Computed values

PBEsol+DMFT gives NbCo6Ti5 [#65] (pressurized to 8 GPa) an electronic specific heat coefficient of 69.26 mJ/(mol K²).

r2SCAN meta-GGA gives LaYNi4 [#216] an energy above the hull (EAH) of 30 meV per atom, an atomization energy per atom of 4.74 eV/atom, a DOS(EF) of 0.42 per eV per atom, a band-structure Sommerfeld coefficient γ_band of 5.88 mJ/(mol K²) and a ρ of 8.17 g cm⁻³.

r2SCAN meta-GGA predicts that RhPd2In4 [#139] has an energy above the hull (EAH) of 69 meV per atom, an atomization energy per atom of 3.79 eV/atom, a DOS(EF) of 0.51 per eV per atom, a band-structure Sommerfeld coefficient γ_band of 8.47 mJ/(mol K²) and a ρ of 9.64 g cm⁻³.

r2SCAN meta-GGA gives Ta5Ge3 [I4/mcm] a heat capacity at 50 K and constant volume of 60.0 J/(mol K), a heat capacity at 100 K and constant volume of 130.4 J/(mol K), a heat capacity at 200 K and constant volume of 176.8 J/(mol K), a heat capacity at 298 K and constant volume of 188.8 J/(mol K), a heat capacity at 600 K and constant volume of 196.8 J/(mol K) and a heat capacity at 1000 K and constant volume of 198.4 J/(mol K).